Calculated properties

Compound	Symmetry	Theory	⟨q_Bader⟩(Cu) [e]	⟨q_Bader⟩(Cr) [e]	⟨q_Bader⟩(Se) [e]
Cu3Cr9Se16	R3m	r²SCAN	0.50	1.23	-0.79